Calculated properties

Crystal  Space group  Method  Result
LuTlSe2  R-3m, #166  r2SCAN+rVV10  ΔHf -1.5 eV atom⁻¹
AuScGe  P-6m2, #187  r2SCAN  compression modulus 112 GPa